First-principles data

CaLaY2Te4 (Cmmm) by DFT-PBEsol => unit cell volume (Z = 2) 475.1 Å³, volume per atom 29.70 Å³
Sr2Au3Al4Sn (P-4m2) by DFT (r2SCAN) => volume of the unit cell (10 atoms) 219.3 Å³
LuCu5S4 (C2/c) by DFT (r2SCAN) => unit-cell volume (40 atoms) 660.0 Å³
antiperovskite Ca3BiN (Pm-3m) by DFT-PBEsol => conventional cell volume (5 atoms) 113.8 Å³
ScPd$_{6}$Cu$_{5}$ (Cmmm) by DFT (r2SCAN) => cell volume V 331.2 Å³, number of atoms in the cell 24, volume per atom 13.80 Å³
Sr$_{6}$InAl (I4/mmm) by PET-OMat-S (machine-learned potential) => unit-cell volume (16 atoms) 698.8 Å³
La2Sb3Te (P4mm) by DFT (r2SCAN) => unit cell volume 188.8 Å³, number of formula units Z 1, volume per atom 31.47 Å³
Li$_{2}$TaNbO$_{6}$ (R3) by PET-OMAD-S (machine-learned potential) => cell volume (hexagonal axes) 332.0 Å³, number of atoms in the cell 30, volume per atom 11.07 Å³
ZrTiZnGa (I-4m2) by DFT-PBEsol => volume of the conventional unit cell (8 atoms) 131.8 Å³
PbZn$_{4}$Te$_{3}$Se$_{2}$ (C2/m) by DFT-PBEsol => conventional cell volume 454.8 Å³, number of atoms in the cell 20, volume per atom 22.74 Å³
ScTaP2 (R-3m) by PET-OMAD-S (machine-learned potential) => cell volume V (hexagonal axes, 12 atoms) 199.8 Å³, volume per atom 16.65 Å³
Pd5Ge2Si3 (C2/m) by DFT-PBEsol => cell volume 308.6 Å³, number of formula units Z 2
ZnMg3S3Se (R3m) by DFT (r2SCAN) => cell volume (hexagonal axes) 545.2 Å³, number of formula units Z 3
Hf$_{2}$Ti$_{2}$AsSb (I4mm) by optB88-vdW => unit cell volume 228.5 Å³, number of formula units Z 2, volume per atom 19.04 Å³
GdBiSe3 (Pnma) by DFT (r2SCAN) => conventional cell volume (Z = 4) 544.8 Å³
Ce (Fm-3m) by DFT-PBEsol => cell volume V 95.25 Å³, number of atoms in the cell 4
Pt$_{6}$AlGe (I-42m) by DFT (r2SCAN) => conventional cell volume (Z = 2) 240.2 Å³, volume per atom 15.01 Å³
K$_{2}$Cu(SO$_{4}$)$_{2}$·6H$_{2}$O (P2$_{1}$/c) by DFT (r2SCAN) => unit-cell volume (62 atoms) 646.7 Å³
InGaSe3 (Cc) by hybrid DFT (HSE06) => unit cell volume 561.0 Å³, number of formula units Z 4
ZnSc$_{2}$S$_{4}$ thiospinel by B3LYP => unit-cell volume 1201 Å³, number of atoms in the cell 56, volume per atom 21.45 Å³
Sc$_{3}$MoAl$_{8}$ (R3m) by DFT (r2SCAN) => volume of the unit cell (hexagonal axes, Z = 3) 611.3 Å³, volume per atom 16.98 Å³
CaMg$_{2}$Mn$_{2}$(CN$_{2}$)$_{5}$ (P-1) by r2SCAN+rVV10 => volume of the conventional unit cell 461.6 Å³, number of formula units Z 2
Ti3Ru2Os (P-3m1) by PET-OMAD-S (machine-learned potential) => cell volume V 85.12 Å³, number of formula units Z 1
Ge$_{5}$Si$_{3}$ (P3m1) by PET-OMat-S (machine-learned potential) => volume of the conventional unit cell 179.3 Å³, number of atoms in the cell 8